First-principles data

MnPd2O6 in #162; rev-vdW-DF2; total magnetic moment: 3.00 μB per formula unit
Zr5Sb3Se in #193; r2SCAN+rVV10; total magnetic moment: 0.00 μB per formula unit
Zn4FeSe5 in Cm; r2SCAN; total magnetic moment: 0.00 μB per formula unit
Li4HfTe4 in P2/m; r2SCAN; total magnetic moment: 0.00 μB per formula unit
AcSn5 in #191; r2SCAN; total magnetic moment: 0.00 μB per formula unit
Nb3S4 in #12; r2SCAN; total magnetic moment: 0.00 μB per formula unit
Tl2VO2F in C2/m; r2SCAN; total magnetic moment: 0.01 μB per formula unit
HfAs2 in #129; r2SCAN; total magnetic moment: 0.00 μB per formula unit
half-Heusler LuPtSb in F-43m; r2SCAN; total magnetic moment: 0.00 μB per formula unit
KBaBiWO6 in F-43m; r2SCAN+rVV10; total magnetic moment: 0.00 μB per formula unit
FeBr3 in #148; rev-vdW-DF2 (remark: not the ground state); total magnetic moment: 4.90 μB per formula unit
La2HfWO8 in #5; HSE06; total magnetic moment: 0.00 μB per formula unit
Li3MgTaO5 in #2; r2SCAN; total magnetic moment: 0.00 μB per formula unit
Ba4MgScRuMoO12 in #59; r2SCAN+U+rVV10; total magnetic moment: 0.00 μB per formula unit
Dy2ScGe2 in #127; r2SCAN (remark: 4f moments left out); total magnetic moment: 0.5 μB per formula unit
LiZnFeF6 in #102; r2SCAN+U; total magnetic moment: 0.00 μB per formula unit